First-principles data

formula  symmetry  functional  remark  result
Zn₂SSe  Pmmn  MACE-MPA-0 (machine-learned potential)  -  volume of the conventional unit cell (8 atoms) 143.2 Å³
LaNi₂  Cmmm  r2SCAN  -  volume of the conventional unit cell (Z = 6) 342.9 Å³
Al₄P₂AsSb  P3m1  r2SCAN  -  volume of the conventional unit cell (8 atoms) 185.4 Å³
silicon dioxide  I4₁/amd  PBEsol  -  volume of the conventional unit cell 103.8 Å³; number of atoms in the cell 12
tetragonal bismuth oxide iodide  -  r2SCAN  -  volume of the conventional unit cell 154.3 Å³; number of formula units Z 2
BaHoFe₄O₇  P2₁  PBE+U  -  volume of the conventional unit cell (Z = 2) 372.6 Å³; volume per atom 14.33 Å³
ScTaP₂  R3m  r2SCAN  -  volume of the conventional unit cell (hexagonal axes, Z = 3) 205.4 Å³; volume per atom 17.12 Å³
Mg₂BeHgZn₂Te₃S₃  P1  PET-OMAD-S (machine-learned potential)  -  volume of the conventional unit cell 293.1 Å³; number of formula units Z 1; volume per atom 24.42 Å³
silver(I) nitrate  P2₁2₁2  HSE06  -  volume of the conventional unit cell (10 atoms) 140.4 Å³
Rb₇Fe₂F₁₁  Cmmm  r2SCAN+U  -  volume of the conventional unit cell (Z = 2) 771.2 Å³
Ba2PdAgSb2  P-6m2  r2SCAN+rVV10  -  volume of the conventional unit cell (6 atoms) 182.9 Å³
Y2NiPdAs2  Pmc21  MS0  doubtful  volume of the conventional unit cell 228.3 Å³; number of atoms in the cell 12
LaTa₂Si₂  I4/mmm  PET-OMAD-S (machine-learned potential)  -  volume of the conventional unit cell (Z = 2) 193.9 Å³
Cs₃PS₃  R3m  SevenNet-0 (machine-learned potential)  -  volume of the conventional unit cell (hexagonal axes, 21 atoms) 798.8 Å³; volume per atom 38.04 Å³
B1 zinc telluride  -  PBEsol  -  volume of the conventional unit cell (8 atoms) 180.4 Å³; volume per atom 22.55 Å³
LiMg₂NiO₄  Cmce  r2SCAN+U  -  volume of the conventional unit cell 281.9 Å³; number of atoms in the cell 32
L12 AuAg₃  -  PET-OMat-S (machine-learned potential)  -  volume of the conventional unit cell 71.26 Å³; number of atoms in the cell 4
Ti₃Ta₃N₇  R3  r2SCAN  -  volume of the conventional unit cell (hexagonal axes) 411.5 Å³; number of formula units Z 3
HfAgCu  P4/nmm  HSE12+SOC  -  volume of the conventional unit cell 101.4 Å³; number of atoms in the cell 6; volume per atom 16.90 Å³
hafnium titanate  P4̄m2  MACE-MPA-0 (machine-learned potential)  -  volume of the conventional unit cell (6 atoms) 64.26 Å³
LiAsSe2  C2/m  PET-OMAD-S (machine-learned potential)  -  volume of the conventional unit cell (16 atoms) 331.5 Å³
ZnCdSe2  R3m  Stillinger-Weber (force field)  -  volume of the conventional unit cell (hexagonal axes, 24 atoms) 601.9 Å³
thorium oxyselenide  P4/nmm  r2SCANh  -  volume of the conventional unit cell 114.8 Å³; number of atoms in the cell 6
CaAsS₃  P2₁/c  r2SCAN+rVV10  -  volume of the conventional unit cell (Z = 4) 458.6 Å³